With DFT-r2SCAN, we obtain for Mg3S2Sn3Te4 (P4mm, #99) a unit-cell volume (Z = 1) of 327.7 Å³.